compound; functional; shortest interatomic distance across the interface [Å]; interfacial dipole energy [eV]
Pm-3m Cu3Au(110) on Pnma ScAlO3(001); r²SCAN+rVV10; 1.92; 0.21
Ag2F(10-10)/GaP(110); r²SCAN+rVV10; 1.87; -0.20